Calculated properties

Q: What does r2SCAN+rVV10 give for Cs₂I₆RuTl [R3̄]?
A: The unit cell volume (hexagonal axes, Z = 3) is 1256 Å³.

Q: What does DFT-r2SCAN give for Nd₂O₂Sn [I4/mmm]?
A: The unit cell volume is 226.4 Å³, the number of atoms in the cell is 10 and the volume per atom is 22.64 Å³.

Q: What does SevenNet-l3i5 (machine-learned potential) give for gamma-NOTa?
A: The unit cell volume (24 atoms) is 330.4 Å³.

Q: What does DFT (LDA) give for HfSnSe4 [P2/m]?
A: The unit cell volume (6 atoms) is 145.6 Å³ and the volume per atom is 24.26 Å³.